Simulation summary

We ran r2SCAN meta-GGA on B5C2 (C2) and found that its magnetic moment per atom is 0.00 μ_B/atom.